DFT results

Compound & Symmetry & Theory & Remark & Result \\
\hline
InAl3As2SbP & Pm & DFT (LDA) & - & unit cell volume 194.9 Å³; number of formula units Z 1 \\
Be₁₁C₄N₂ & Amm2 & DFT-r2SCAN & - & unit cell volume (Z = 2) 239.7 Å³ \\
TaRhGe & Pnma & DFT-PBE & - & unit cell volume 186.6 Å³; number of formula units Z 4 \\
TiCoCu & Imma & PET-OMat-S (machine-learned potential) & - & unit cell volume (Z = 4) 154.4 Å³ \\
Ca₆Mg₂₃ & Fm3̄m & DFT-r2SCAN & - & unit cell volume (Z = 4) 3080 Å³ \\
ScSiBO₅ & P2₁/c & DFT-r2SCAN & - & unit cell volume 320.3 Å³; number of formula units Z 4 \\
AsAl₂BN₄ & Pm & DFT-PBEsol & - & unit cell volume 76.32 Å³; number of atoms in the cell 8 \\
stishovite (SiO2) & P42/mnm & DFT-PBE & - & unit cell volume 48.27 Å³; number of formula units Z 2 \\
Tl₅IF₄ & C2/m & r2SCAN+rVV10 & - & unit cell volume (20 atoms) 483.0 Å³; volume per atom 24.15 Å³ \\
Hf2MnCo3 & R-3m & MACE-MPA-0 (machine-learned potential) & - & unit cell volume (hexagonal axes) 249.3 Å³; number of atoms in the cell 18 \\
Cu₂SnSeS₂ & Cmc2₁ & DFT-HSE06 & - & unit cell volume (24 atoms) 514.3 Å³ \\
CmPd₃ & Pm3̄m & DFT-PBEsol & not the ground state & unit cell volume 68.35 Å³; number of atoms in the cell 4 \\
PbGe₂ & C2/m & DFT-HSE06 & - & unit cell volume 340.9 Å³; number of formula units Z 4 \\
Ru₃Co₂Ga₅ & R3̄m & MACE-MPA-0 (machine-learned potential) & - & unit cell volume (hexagonal axes, 30 atoms) 398.5 Å³ \\
CrReS₆ & P4/m & DFT-r2SCAN & - & unit cell volume (Z = 1) 154.7 Å³; volume per atom 19.34 Å³ \\
zirconium monotelluride (ZrTe) & P4/nmm & optB88-vdW & - & unit cell volume (4 atoms) 105.7 Å³ \\